DFT results

Crystal & Symmetry & Case & Method & Remark & Result & observed \\
\hline
STO & Imma & $\mathrm{F_{O}}$ center, 8g position, fractional coordinates 0.25, 0.51, 0.25, growth environment where the defect forms most readily & r²SCAN with HSE06 band edges & By its imaginary polar vibration the perfect crystal would distort at 0 K, and these numbers are for the undistorted form & formation energy with Fermi level at valence band top (charge +1) -3.24 eV; formation energy with Fermi level at valence band top (charge 0) 0.14 eV & - \\
Pd5Ge2 & C2/c & - & DFT-r2SCAN & - & absorption of a small sphere in water (400 to 700 nm) 17 μm²/μm³; absorption of a small sphere in water (700 to 1350 nm) 5.2 μm²/μm³ & - \\
Sr$_{2}$OTe & P4/nmm & - & r²SCAN+rVV10 and r²SCAN & - & electron Frohlich coupling 1.71; electron polaron binding 56 meV; electron polaron mass 0.51 m_e; hole Frohlich coupling 3.21; hole polaron binding 108 meV; mean longitudinal polar phonon 32 meV & - \\
Sc8CP3S4 & R-3m & - & DFT-r2SCAN & - & energy of formation -1.84 eV/atom & - \\
LiNbO3-type zinc metagermanate & - & - & DFT-r2SCAN & signs depend on the cell's orientation & Pockels coefficient (r33) 0.54 pm/V; Pockels coefficient (r22) 0.25 pm/V; Pockels coefficient (r13) -0.25 pm/V; Pockels coefficient (r51) -0.23 pm/V & - \\
CaMg4 & I4/m & - & DFT-r2SCAN & - & colour CIELAB (L*) 93; colour CIELAB (a*) 0.00; colour CIELAB (b*) 2; colour CIELAB (C*) 2 & - \\
Mg$_{3}$PN & R$\bar{3}$c & - & DFT-HSE06 & - & theoretical least direct gap 2.39 eV; theoretical band gap with spin-orbit coupling 2.39 eV & - \\
BaSrIr$_{2}$ & Pmc2$_{1}$ & - & PET-OMat-S (machine-learned potential) & - & energy of formation -0.22 eV/atom & - \\
La$_{6}$Sn$_{2}$CN & Fm$\bar{3}$m & 119Sn Mössbauer spectroscopy & DFT-r2SCAN & - & isomer shift against CaSnO3 or SnO2 (Sn) 1.77 mm/s; quadrupole splitting (Sn) 0.00 mm/s & - \\
Ba$_{2}$SrGa$_{2}$O$_{6}$ & I4/mmm & - & r²SCAN shifted to the HSE06 gap & - & refractive index at 589 nm (across c) 2.04; refractive index at 589 nm (along c) 1.96 & - \\
CsB3O5 & P212121 & - & DFT-r2SCAN & - & electronic permittivity 2.44; ionic permittivity 3.40; refractive index 1.56; birefringence 0.043; reflectance below the gap 0.048; electronic polarisability 9.53 Å³ per formula unit & size of the birefringence 0.0587 (single crystal, at 1064 nm) \\
strontium orthoborate & R$\bar{3}$c & - & DFT-r2SCAN & - & Frohlich coupling (hole) 7.2; Frohlich coupling (electron) 2.7 & - \\
LaCu2Si2 & I4/mmm & - & DFT-r2SCAN & - & plasma energy (a) 5.0 eV; plasma energy (c) 5.1 eV & - \\
Y5MgZn4 & P4/mmm & - & DFT-r2SCAN & - & colour CIELAB (L*) 77; colour CIELAB (a*) -2; colour CIELAB (b*) 2; colour CIELAB (C*) 2 & - \\
MgNiFeO(PO$_{4}$)$_{2}$ & Pnma & - & r²SCAN+U & - & electron density of states mass 6.0 m_e; effective density of conduction states at 300 K 3.7e+20 per cm³; distance to the next conduction band of its spin 0.00 eV; hole mass 3.9 m_e; hole density of states mass 6.4 m_e; effective density of valence states at 300 K 4.1e+20 per cm³ & - \\
HfTiSn & P6$_{3}$/mmc & - & DFT-r2SCAN & - & states at the Fermi level per eV per atom of its element (Hf 5d) 0.26; states at the Fermi level per eV per atom of its element (Ti 3d) 0.31; states at the Fermi level per eV per atom of its element (Sn 5s) 0.005; states at the Fermi level per eV per atom of its element (Sn 5p) 0.033 & - \\
Pt$_{4}$B & P4/nmm & - & DFT-r2SCAN & - & mean interband ε2 from 800 to 2500 nm 47 & - \\
PuSi & Pnma & (001) surface, 11.2 Å film & DFT-HSE06 & doubtful: it includes the strain energy of another functional's geometry & surface energy 1.36 J/m2 & - \\
Zn$_{2}$Pd$_{3}$O$_{8}$ & C2/m & - & DFT-r2SCAN & without LO-TO splitting & top optical phonon 665 cm-1 & - \\
C$_{4}$H$_{8}$BF$_{4}$N$_{5}$ & P$\bar{1}$ & - & r²SCAN+rVV10 & - & mean Bader basin volume (C) 6.1 Å³; mean Bader basin volume (H) 4.1 Å³; mean Bader basin volume (B) 1.0 Å³; mean Bader basin volume (N) 15.6 Å³; mean Bader basin volume (F) 15.8 Å³ & - \\
Ti$_{3}$TaZn$_{2}$ & Pmmm & - & DFT-r2SCAN & metallic, and in good metals electrons carry most of the heat & bulk over shear modulus 2.35; longitudinal sound speed 5.00 km/s; transverse sound speed 2.60 km/s; mean sound speed 2.91 km/s; Debye temperature 343 K; minimum lattice thermal conductivity 0.89 W/(m K) & - \\
CsVOF$_{3}$ & Pbam & calculated at 300 K & r²SCAN+U & - & frequency below which heat is carried in 100 nm grains (90%) 380 cm-1 & - \\
Zn2HfTiN4 & Pc & - & Boltzmann equation in the hybrid HSE06 & - & ratio of the best direction's lattice thermal conductivity to the worst's at 300 K by the Boltzmann equation in HSE06 1.16; lattice thermal conductivity in HSE06 at 300 K in the worst direction 5.00 W/(m K); mean width of the phonons, as a share of their frequency, at 300 K by the Boltzmann equation in HSE06 3.30 %; mean lattice thermal conductivity at 300 K by the Boltzmann equation in HSE06 5.49 W/(m K) & - \\
BeS(110) [F$\bar{4}$3m]/GeO$_{2}$(100) [P4$_{2}$/mnm] heterointerface & - & - & r²SCAN+rVV10 with HSE06 band edges & - & valence offset (film less substrate) 2.32 eV; conduction offset (film less substrate) 2.65 eV & - \\
ZnInF3 & Cmcm & - & HSE06 with spin–orbit coupling & - & undoped conductivity over relaxation time (600 K) 0.11 ×10¹⁸ per Ω m s; undoped conductivity over relaxation time (900 K) 1.6 ×10¹⁸ per Ω m s & - \\
V$_{6}$PtGa & Amm2 & - & DFT-r2SCAN & - & states at Fermi level with spin-orbit coupling 0.81 per eV per atom & - \\
MnLi$_{2}$H$_{5}$ & Pmn2$_{1}$ & - & DFT-r2SCAN & - & mean electron mass 2.80 m_e & - \\
MnFeGe & P$\bar{3}$m1 & dilute limit of As doping & DFT-r2SCAN & it replaces Ge & heat of solution at saturation 0.55 eV; change of volume 1.4 Å³ per solute atom & - \\
TiAu$_{2}$ & I4/mmm & $\mathrm{Al_{Au}}$ center, on 1 of 18 sublattice sites & DFT-PBEsol & - & substitution energy 0.75 eV & - \\
8H-silicon carbide & - & P = 6 GPa & DFT-PBEsol & - & static permittivity 10.4 & SiC (phase not stated) at ambient pressure: static permittivity 9.66 (single crystal, 300 K) \\
gamma-germanium(IV) nitride & - & $\mathrm{Cr_{Ge}}$ center, 8a site at x = 0.12, y = 0.12, z = 0.12, in equilibrium with the competing phases the host would decompose into & r²SCAN with HSE06 band edges & further charges may be stable & formation energy with Fermi level in mid gap 1.68 eV & - \\
NiRh$_{5}$Pt$_{6}$ & Immm & - & DFT-r2SCAN & - & states at the Fermi level 1.33 per eV per atom & - \\